r2SCAN predicts that the AlN(0001)/MgEr interface has a specific interfacial energy of 1.05 J/m2.
r2SCAN gives the Si(100)/Ni2Si interface, with segregated Pd a specific interfacial energy of 0.88 J/m2.
r2SCAN predicts that the AlN(000-1)/PtBi2 interface has a specific interfacial energy of 2.28 J/m2.
r2SCAN gives the Si(100)/HfRh3 interface a specific interfacial energy of -1.15 J/m2.
r2SCAN gives NiAs on Cd2SeTe(110) a specific interfacial energy of 0.91 J/m2.
r2SCAN predicts that the AlN(000-1)/Ti2Pd interface has a specific interfacial energy of 1.79 J/m2.
r2SCAN gives Pd on Ga2AsP(001) a specific interfacial energy of -1.31 J/m2.
r2SCAN gives Na on InP(001) a specific interfacial energy of -0.64 J/m2.
r2SCAN predicts that the 3C-SiC(100)/ScSn2 interface has a specific interfacial energy of 1.42 J/m2.
r2SCAN gives the CdZnTe2(001)/Ni2Si interface a specific interfacial energy of 1.24 J/m2.
r2SCAN predicts that the AlGaN2(0001)/MgIn interface has a specific interfacial energy of 0.67 J/m2.
r2SCAN predicts that the 3C-SiC(100)/Ni2Si interface has a specific interfacial energy of 1.82 J/m2.
r2SCAN gives the InGaAs2(001)/Zr3In interface a specific interfacial energy of -0.45 J/m2.
r2SCAN predicts that the Ga2AsP(001)/TiB2 interface has a specific interfacial energy of 1.98 J/m2.
r2SCAN predicts that VB on ZnO(000-1) has a specific interfacial energy of -0.08 J/m2.
r2SCAN predicts that Sc3RuC4 on AlN(000-1) has a specific interfacial energy of 1.89 J/m2.